{"compound": "Sc5Ga", "space_group": "Cmmm", "method": "r²SCAN", "density of states at the Fermi level [per eV per atom]": 0.55}
{"compound": "monoclinic Ga₄SnZn", "space_group": "C2/m", "method": "r²SCAN", "average atomic basin volume of zinc from Bader analysis [Å³]": 16.0, "average atomic basin volume of gallium from Bader analysis [Å³]": 19.4, "average atomic basin volume of tin from Bader analysis [Å³]": 26.1}
{"compound": "cubic PtTiZn₂", "space_group": "F4̄3m", "method": "r²SCAN", "bulk modulus B0 [GPa]": 162}
{"compound": "B₂Ru", "system": "film, in (100) orientation,, roughly 10 angstroms thick", "method": "TASK", "work function Φ [eV]": 4.65}
{"compound": "rhombohedral CeCl₆CsLi₂", "space_group": "R3̄", "method": "r²SCAN+U", "heat of formation [eV per atom]": -2.35}
{"compound": "monoclinic Mg₂PbSe₄Sn", "space_group": "P2/m", "method": "HSE", "heat of formation [eV per atom]": -0.90}
{"compound": "monoclinic Ni₃Zn", "space_group": "C2/m", "method": "r²SCAN", "zz component of the Zn electric-field-gradient tensor in its principal axis system [×10²¹ V/m²]": 2.50, "EFG asymmetry (Zn)": 0.27, "Zn quadrupolar coupling constant CQ (absolute value) [MHz]": 7.37, "Zn NQR frequency ν_NQR (highest line) [MHz]": 2.18}
{"compound": "Cs2MnVS4", "space_group": "Fddd", "method": "r²SCAN+rVV10", "average atomic basin volume of cesium from Bader analysis [Å³]": 38.1, "average atomic basin volume of manganese from Bader analysis [Å³]": 13.5, "average atomic basin volume of vanadium from Bader analysis [Å³]": 10.0, "average atomic basin volume of sulfur from Bader analysis [Å³]": 34.8}
{"compound": "cubic Hf₂TaZr", "space_group": "Fm3̄m", "method": "SCAN", "cell volume per atom [A^3/atom]": 20.3}
{"compound": "tetragonal Al₄ZnZr₅", "space_group": "P4/mmm", "method": "r²SCAN", "avg. Im ε_inter for λ from 800 to 2500 nm": 28}
{"compound": "hexagonal B₄Co₃Ir₃Sc₂", "space_group": "P6/mmm", "system": "superlattice period 2 + 2", "method": "r²SCAN", "electronic DOS in a window of about ±0.4 eV centered on the Fermi energy [states/eV per atom]": 0.449}
{"compound": "cubic Br₃Mo", "space_group": "Pm3̄m", "method": "AM05", "remark": "not the ground state", "calculated bandgap energy [eV]": 0.00}